DFT results

r²SCAN gives Sr2YPtO6 (P21/c) (remark: may be too low, without LO-TO splitting) an ω_max of 741 cm^-1. r2SCAN+rVV10 gives cesium sodium scandium phosphide (Cs2NaScP2) (Ibam) an ω_max of 350 cm^-1, a highest zone-centre LO frequency of 350 cm^-1, a ⟨ωph⟩ of 153 cm^-1, an equivalent Debye temperature for the first phonon frequency moment of 293 K, a max. phononic bandgap width of 13 cm^-1 and a zero-point energy correction of 28.4 meV/atom. r²SCAN gives NdBi2O4Br (P4/mmm) an ω_max of 554 cm^-1, a ⟨ωph⟩ of 244 cm^-1, an equivalent Debye temperature for the first phonon frequency moment of 469 K, a max. phononic bandgap width of 0 cm^-1, a zero-point energy correction of 45.4 meV/atom and a specific isochoric heat capacity cv at T = 298 K of 0.244 kJ/(kg K). r2SCAN+U predicts that barium hafnium vanadium oxide (Ba3Hf2VO9) (C2/m) has an ω_max of 805 cm^-1, a highest zone-centre LO frequency of 799 cm^-1, a ⟨ωph⟩ of 294 cm^-1, an equivalent Debye temperature for the first phonon frequency moment of 565 K, a max. phononic bandgap width of 66 cm^-1 and a zero-point energy correction of 54.8 meV/atom. r²SCAN predicts that rhodium diarsenide (RhAs2) (P21/c) has an ω_max of 298 cm^-1, a highest zone-centre LO frequency of 298 cm^-1, a ⟨ωph⟩ of 202 cm^-1, an equivalent Debye temperature for the first phonon frequency moment of 387 K, a max. phononic bandgap width of 0 cm^-1 and a zero-point energy correction of 37.5 meV/atom. r2SCAN+U predicts that magnesium molybdenum fluoride (MgMoF6) (R-3) has an ω_max of 689 cm^-1, a highest zone-centre LO frequency of 689 cm^-1, a ⟨ωph⟩ of 292 cm^-1, an equivalent Debye temperature for the first phonon frequency moment of 560 K, a max. phononic bandgap width of 30 cm^-1 and a zero-point energy correction of 54.3 meV/atom. r²SCAN predicts that AlTaO4 (Pnc2) has an ω_max of 893 cm^-1, a ⟨ωph⟩ of 428 cm^-1, an equivalent Debye temperature for the first phonon frequency moment of 820 K, a max. phononic bandgap width of 17 cm^-1, a zero-point energy correction of 79.5 meV/atom and a specific isochoric heat capacity cv at T = 298 K of 0.385 kJ/(kg K). r²SCAN gives lithium manganese antimonide (LiMnSb) (P4/nmm) an ω_max of 350 cm^-1, a highest zone-centre LO frequency of 344 cm^-1, a ⟨ωph⟩ of 178 cm^-1, an equivalent Debye temperature for the first phonon frequency moment of 341 K, a max. phononic bandgap width of 15 cm^-1 and a zero-point energy correction of 33.1 meV/atom. r2SCAN+rVV10 predicts that Pb2CdO2Br2 (C2/m) has an ω_max of 502 cm^-1, a highest zone-centre LO frequency of 502 cm^-1, a ⟨ωph⟩ of 170 cm^-1, an equivalent Debye temperature for the first phonon frequency moment of 326 K, a max. phononic bandgap width of 98 cm^-1 and a zero-point energy correction of 31.6 meV/atom. r2SCAN+rVV10 gives BiInS2 (C2/m) (remark: may be too low, without LO-TO splitting) an ω_max of 330 cm^-1. r2SCAN+rVV10 predicts that minyulite (KAl2(PO4)2(OH)·4H2O) has an ω_max of 3802 cm^-1, a highest zone-centre LO frequency of 3802 cm^-1, a ⟨ωph⟩ of 894 cm^-1, an equivalent Debye temperature for the first phonon frequency moment of 1715 K, a max. phononic bandgap width of 1536 cm^-1 and a zero-point energy correction of 166.2 meV/atom. r²SCAN gives mercury beryllium selenide (HgBeSe2) (Pna21) an ω_max of 511 cm^-1, a highest zone-centre LO frequency of 511 cm^-1, a ⟨ωph⟩ of 203 cm^-1, an equivalent Debye temperature for the first phonon frequency moment of 390 K, a max. phononic bandgap width of 211 cm^-1 and a zero-point energy correction of 37.8 meV/atom. r²SCAN gives Sr3Ga3N5 (P-1) an ω_max of 717 cm^-1, a highest zone-centre LO frequency of 716 cm^-1, a ⟨ωph⟩ of 305 cm^-1, an equivalent Debye temperature for the first phonon frequency moment of 585 K, a max. phononic bandgap width of 15 cm^-1 and a zero-point energy correction of 56.7 meV/atom. r²SCAN predicts that Ca2BN2Cl (Pnma) has an ω_max of 1794 cm^-1, a ⟨ωph⟩ of 399 cm^-1, an equivalent Debye temperature for the first phonon frequency moment of 765 K, a max. phononic bandgap width of 631 cm^-1, a zero-point energy correction of 74.1 meV/atom and a specific isochoric heat capacity cv at T = 298 K of 0.740 kJ/(kg K). r2SCAN+U gives CoSnF6 (R-3) an ω_max of 638 cm^-1, a highest zone-centre LO frequency of 634 cm^-1, a ⟨ωph⟩ of 284 cm^-1, an equivalent Debye temperature for the first phonon frequency moment of 546 K, a max. phononic bandgap width of 92 cm^-1 and a zero-point energy correction of 52.9 meV/atom. r2SCAN+rVV10 predicts that potassium neodymium telluride (KNdTe2) (R-3m) has an ω_max of 169 cm^-1, a highest zone-centre LO frequency of 169 cm^-1, a ⟨ωph⟩ of 99 cm^-1, an equivalent Debye temperature for the first phonon frequency moment of 189 K, a max. phononic bandgap width of 0 cm^-1 and a zero-point energy correction of 18.4 meV/atom.